Computed values

- rutile SnO2 (P42/mnm), Ca on Sn's site: hybrid DFT (HSE06) ZPL energy for electron capture by the -1 charge state 1.70 eV, Franck–Condon relaxation energy on electron trapping by the -1 charge state 1.30 eV, average vibrational quantum for electron capture by a centre of charge -1 49 meV, lower bound on the HR factor for electron capture at charge -1 26.8, configuration-coordinate crossing-point barrier for electron capture by the -1 charge state 0.03 eV
- Mn<sub>2</sub>ZnGeO<sub>6</sub> (R3), at 600 K: r2SCAN+U cubic anharmonicity of the forces at classical thermal amplitudes as a percentage of the harmonic term 20, percentage of the inverse lifetime of heat-carrying phonons due to four-phonon collisions 16, percentage of lattice thermal conductivity from wave-like tunnelling 18